r²SCAN gives Sc2ZrNi4Ge2Si2 [Immm] an unscreened Drude plasma energy of 2.79 eV, a minimum unscreened plasma energy over polarizations of 2.14 eV, a lowest plasmon excitation energy of 17.53 eV, a percentage of solar radiation absorbed by an opaque slab of 47 %, a visible light transmittance of a 10 nm film of 25 % and a hyperbolic window width of 0.00 eV.
r²SCAN predicts that Sr₂Ag₆Sn [P3̄m1, No. 164] has an unscreened Drude plasma energy of 4.02 eV, a minimum unscreened plasma energy over polarizations of 3.83 eV, a lowest plasmon excitation energy of 8.41 eV, a LSPR quality factor −ε′/ε″ (λ = 633 nm) of 0.75, a percentage of solar radiation absorbed by an opaque slab of 30 % and a visible light transmittance of a 10 nm film of 31 %.
r²SCAN gives SrCu₄SbP₂ [P4/mmm, No. 123] an unscreened Drude plasma energy of 4.47 eV, a minimum unscreened plasma energy over polarizations of 3.76 eV, a lowest plasmon excitation energy of 15.11 eV, a LSPR quality factor −ε′/ε″ (λ = 633 nm) of 0.19, a percentage of solar radiation absorbed by an opaque slab of 47 % and a visible light transmittance of a 10 nm film of 53 %.
r²SCAN gives Pd2Pt2Zn [Immm] an unscreened Drude plasma energy of 4.87 eV, a minimum unscreened plasma energy over polarizations of 2.89 eV, a lowest plasmon excitation energy of 22.12 eV, a LSPR quality factor −ε′/ε″ (λ = 633 nm) of 0.61, a percentage of solar radiation absorbed by an opaque slab of 30 % and a visible light transmittance of a 10 nm film of 20 %.
r²SCAN predicts that AcPdGa [P-6m2] has an unscreened Drude plasma energy of 4.85 eV, a minimum unscreened plasma energy over polarizations of 4.50 eV, a lowest plasmon excitation energy of 2.89 eV, a transparency bandwidth above the plasmon resonance of 0.00 eV, a LSPR quality factor −ε′/ε″ (λ = 633 nm) of 1.2 and a percentage of solar radiation absorbed by an opaque slab of 35 %.
r²SCAN gives HfTi₄Ru [C2/m, No. 12] an unscreened Drude plasma energy of 2.82 eV, a minimum unscreened plasma energy over polarizations of 2.54 eV, a lowest plasmon excitation energy of 9.65 eV, a percentage of solar radiation absorbed by an opaque slab of 42 %, a visible light transmittance of a 10 nm film of 16 % and a hyperbolic window width of 0.00 eV.
r²SCAN gives CaRhIn [P-62m] an unscreened Drude plasma energy of 4.04 eV, a minimum unscreened plasma energy over polarizations of 3.52 eV, a lowest plasmon excitation energy of 9.96 eV, a LSPR quality factor −ε′/ε″ (λ = 633 nm) of 0.34, a percentage of solar radiation absorbed by an opaque slab of 36 % and a visible light transmittance of a 10 nm film of 25 %.
r²SCAN predicts that Pt₂AuIn₂ [P4/mbm, No. 127] has an unscreened Drude plasma energy of 6.17 eV, a minimum unscreened plasma energy over polarizations of 5.88 eV, a lowest plasmon excitation energy of 10.80 eV, a LSPR quality factor −ε′/ε″ (λ = 633 nm) of 0.47, a percentage of solar radiation absorbed by an opaque slab of 32 % and a visible light transmittance of a 10 nm film of 28 %.